| crystal | space group | system | functional | FWHM of the defect emission band at 300 K [eV] | total Huang-Rhys (HR) factor of the defect centre |
|---|---|---|---|---|---|
| Zn2SiO4 | R-3 | Al on Si's site | the study of a defect (r²SCAN, along one configuration coordinate) | 0.66 | 16.6 |
| orthorhombic Mg3V2O8 | #64 | Sn_V defect | the study of a defect (r²SCAN, along one configuration coordinate) | 0.62 | 17.6 |
| Mg4Se3S | R3m | Ag on Mg's site | the study of a defect (r²SCAN+rVV10, along one configuration coordinate) | 0.34 | 10.2 |
| chalcopyrite ZnGeP2 | - | Cr_Ge defect | the study of a defect (r²SCAN, along one configuration coordinate) | 0.24 | 6.4 |